Simulation summary

DFT (r2SCAN) run on Co5Ir2 (C2/m) finished: elastic constant C11 = 364 GPa, elastic constant C12 = 190 GPa, elastic constant C13 = 131 GPa, elastic constant C22 = 301 GPa, elastic constant C23 = 181 GPa, elastic constant C33 = 363 GPa
DFT (r2SCAN) run on Y3AgSnS7 (P6_3) finished: elastic constant C11 = 89.2 GPa, elastic constant C12 = 30.4 GPa, elastic constant C13 = 50.5 GPa, elastic constant C33 = 86.5 GPa, elastic constant C44 = 29.1 GPa
DFT (r2SCAN) run on Ca5Al2Si2N8 (Pbcn) finished: elastic constant C44 = 85.5 GPa, elastic constant C55 = 64.8 GPa, elastic constant C66 = 86.3 GPa
DFT (r2SCAN) run on Ca2PdZn4Ga3 (P-4m2) finished: elastic constant C11 = 111 GPa, elastic constant C12 = 34.8 GPa, elastic constant C13 = 58.1 GPa, elastic constant C33 = 116 GPa, elastic constant C66 = 21.6 GPa
DFT (r2SCAN) run on SrSeO4 (Cmce) finished: elastic constant C11 = 126 GPa, elastic constant C12 = 11.9 GPa, elastic constant C13 = 35.0 GPa, elastic constant C22 = 113 GPa, elastic constant C23 = 30.1 GPa, elastic constant C33 = 147 GPa
DFT (r2SCAN) run on La3Rh2Zn (P4/mmm) finished: elastic constant C11 = 122 GPa, elastic constant C12 = 59.9 GPa, elastic constant C13 = 48.4 GPa, elastic constant C33 = 91.5 GPa, elastic constant C44 = 2.7 GPa, elastic constant C66 = 16.7 GPa
DFT (r2SCAN) run on Pd6Cu5In (Cmmm) finished: elastic constant C44 = 94.7 GPa, elastic constant C55 = 97.3 GPa, elastic constant C66 = 20.2 GPa
r²SCAN+rVV10 run on C22H30O4S2Si2 (P-1) finished: elastic constant C11 = 26.4 GPa, elastic constant C12 = 12.4 GPa, elastic constant C13 = 9.4 GPa, elastic constant C22 = 21.7 GPa, elastic constant C23 = 7.8 GPa, elastic constant C33 = 21.8 GPa
DFT (r2SCAN) run on La8Au2Si (C2/m) finished: elastic constant C44 = 20.8 GPa, elastic constant C55 = 11.1 GPa, elastic constant C66 = 17.9 GPa, elastic constant C15 = -1.3 GPa, elastic constant C25 = -3.9 GPa, elastic constant C35 = -0.4 GPa
DFT (r2SCAN) run on La2AgIn2 (C2/m) finished: elastic constant C11 = 76.4 GPa, elastic constant C12 = 43.1 GPa, elastic constant C13 = 31.5 GPa, elastic constant C22 = 93.7 GPa, elastic constant C23 = 42.5 GPa, elastic constant C33 = 86.3 GPa
DFT (r2SCAN) run on Ni6AgAl (P4/mmm) finished: elastic constant C11 = 243 GPa, elastic constant C12 = 163 GPa, elastic constant C13 = 158 GPa, elastic constant C33 = 247 GPa, elastic constant C44 = 111 GPa, elastic constant C66 = 125 GPa
DFT (r2SCAN) run on Na2In(CO3)(PO4) (P21/m) finished: elastic constant C44 = 11.4 GPa, elastic constant C55 = 14.1 GPa, elastic constant C66 = 13.1 GPa, elastic constant C15 = -8.0 GPa, elastic constant C25 = -7.1 GPa, elastic constant C35 = -12.2 GPa
r²SCAN+rVV10 run on C6H4Br2 (P2_1/c) finished: elastic constant C46 = 1.9 GPa
DFT (r2SCAN) run on Fe3CoB4 (Pm) finished: elastic constant C11 = 430 GPa, elastic constant C12 = 126 GPa, elastic constant C13 = 126 GPa, elastic constant C22 = 481 GPa, elastic constant C23 = 188 GPa, elastic constant C33 = 369 GPa
DFT (r2SCAN) run on Ti4VCo5 (P4/mmm) finished: elastic constant C11 = 286 GPa, elastic constant C12 = 110 GPa, elastic constant C13 = 112 GPa, elastic constant C33 = 281 GPa, elastic constant C44 = 94.0 GPa, elastic constant C66 = 96.1 GPa
r²SCAN+rVV10 run on Ca2InBiAs (P21/m) finished: elastic constant C11 = 79.3 GPa, elastic constant C12 = 34.5 GPa, elastic constant C13 = 27.1 GPa, elastic constant C22 = 81.7 GPa, elastic constant C23 = 23.8 GPa, elastic constant C33 = 100 GPa
DFT (r2SCAN) run on Sc5Mn (C2/m) finished: elastic constant C11 = 101 GPa, elastic constant C12 = 34.3 GPa, elastic constant C13 = 35.2 GPa, elastic constant C22 = 89.6 GPa, elastic constant C23 = 45.2 GPa, elastic constant C33 = 94.7 GPa
DFT (r2SCAN) run on Mn2Pd3Pt3 (Pmmm) finished: elastic constant C11 = 252 GPa, elastic constant C12 = 169 GPa, elastic constant C13 = 153 GPa, elastic constant C22 = 255 GPa, elastic constant C23 = 161 GPa, elastic constant C33 = 244 GPa
DFT (r2SCAN) run on Ca6Sn2NF (Fm-3m) finished: elastic constant C11 = 102 GPa, elastic constant C12 = 24.7 GPa, elastic constant C44 = 45.8 GPa
DFT (r2SCAN) run on Ag2CdO4 (I4_1/a) finished: elastic constant C16 = 14.5 GPa
DFT (r2SCAN) run on RhF4 (Fdd2) finished: elastic constant C44 = 23.9 GPa, elastic constant C55 = 17.9 GPa, elastic constant C66 = 45.5 GPa
r²SCAN+rVV10 run on SnSe (Cmcm) (remark: elastically unstable) finished: elastic constant C11 = 51.4 GPa, elastic constant C12 = 7.8 GPa, elastic constant C13 = 6.6 GPa, elastic constant C22 = 20.9 GPa, elastic constant C23 = 5.4 GPa, elastic constant C33 = 75.2 GPa
DFT (r2SCAN) run on SrGa4O7 (Pmn2_1) finished: elastic constant C44 = 25.6 GPa, elastic constant C55 = 30.1 GPa, elastic constant C66 = 15.1 GPa
DFT (r2SCAN) run on MgVPd2 (P4/mmm) finished: elastic constant C11 = 236 GPa, elastic constant C12 = 36.3 GPa, elastic constant C13 = 105 GPa, elastic constant C33 = 181 GPa, elastic constant C44 = 81.5 GPa, elastic constant C66 = 39.4 GPa